Calculated properties

r2SCAN+U predicts that MnGe$_2$O$_6$ (P4$_2$/mnm, No. 136) has a field gradient Vzz (Mn) of -1.31 ×10²¹ V/m², a field gradient's asymmetry (Mn) of 0.13, a quadrupole coupling size (Mn) of 10.4 MHz, a highest NQR line (Mn) of 3.11 MHz, a field gradient Vzz (Ge) of -3.14 ×10²¹ V/m² and a field gradient's asymmetry (Ge) of 0.60.
r2SCAN meta-GGA predicts that MoSb$_2$Se (P2$_1$/c, No. 14) has a bulk modulus of 48 GPa.
r2SCAN+rVV10 gives palladium sulfite (P2$_1$/m, No. 11) (at 600 K) a frequency below which heat is carried (50%) of 57 cm-1.
BEEF-vdW, with its ensemble's spread gives Cr$_5$B$_3$ (I4/mcm, No. 140) a formation energy of -0.4 eV per atom. When it is measured, the formation enthalpy is -248.9 kJ/mol (tetragonal, 298 K).